DFT results

A P-for-As substitution in GeSi₂As₃ (C2/m, monoclinic) (site 4i at 0.33 0 0.33, in the growth that favours it most) was studied in r2SCAN+rVV10 with HSE06 band edges, where its defect formation energy ΔH_D,q (q = 0, E_F = E_V) equals -0.05 eV.